## Ga3AlN2As2 in Fmm2, No. 42
LDA results
unit cell volume: 508.5 Å³
number of formula units Z: 4

## ordered Hf0.5Ti0.5Nb4 in Cmmm, No. 65
PET-MAD-S 1.6 (machine-learned potential) results
conventional cell volume: 369.5 Å³
number of atoms in the cell: 20